Calculated properties

## Ca2Al2Sn2O9 (Pbcn), Li on Ca's site, in the growth that favours it most
r2SCAN with HSE06 band edges results
remark: further charges may be stable
formation energy (E$_{F}$ = E$_{g}$/2): 1.38 eV

## Ga$_{2}$Zn$_{2}$Ni$_{3}$ (R$\bar{3}$m)
r2SCAN results
electric field gradient V$_{zz}$ at Zn: -4.25 ×10²¹ V/m²
Zn quadrupolar asymmetry parameter η$_{Q}$: 0.00
size of the Zn NMR quadrupolar coupling C$_{Q}$: 12.5 MHz
Zn NQR frequency ν$_{NQR}$ (highest line): 3.76 MHz
electric field gradient V$_{zz}$ at Ga: 7.65 ×10²¹ V/m²
Ga quadrupolar asymmetry parameter η$_{Q}$: 0.00

## glassy Si₀.₅₆Al₀.₁₇Ge₀.₁₆Zr₀.₁₁O₁.₉₁
r2SCAN+rVV10 results
remark: a learned potential made the glass
electronic dielectric constant ε$_{el}$: 2.63
ε$_{s}$: 6.25

## C$_{8}$H$_{16}$Au$_{2}$N$_{8}$Zn (C2/m)
r2SCAN+rVV10 results
slope of ω(P) for the highest-energy phonon: 2.6 cm-1/GPa
mode Grüneisen parameter of the highest-frequency phonon: 0.01
lowest mode gamma of vibrations at 50 cm-1 or higher: -0.21
K: 13 GPa

## MoInTl$_{2}$F$_{6}$ (Pmmn)
r2SCAN+U results
local magnetic moment on Mo: 1.71 μ_B

## WPtSrO$_{6}$ (P312)
r2SCAN results
electric field gradient V$_{zz}$ at O: 9.38 ×10²¹ V/m²
O quadrupolar asymmetry parameter η$_{Q}$: 0.24
size of the O NMR quadrupolar coupling C$_{Q}$: 5.81 MHz
O NQR frequency ν$_{NQR}$ (highest line): 1.72 MHz

## TiCu$_{2}$Ag$_{2}$S$_{4}$ (I$\bar{4}$2m)
r2SCAN results
powder SHG coefficient: 35.4 pm/V
maximum second-order NLO coefficient d for co-polarized fundamental and SH waves: 48.4 pm/V
Miller's delta: 0.139 pm/V

## rhombohedral AlF$_{3}$(10$\bar{1}$4) on a cubic GaAs(110) substrate
r2SCAN+rVV10 results
interfacial work of separation: 0.563 J m-2
smallest cross-interface atomic separation: 2.06 angstrom
interfacial dipole: 1.74 eV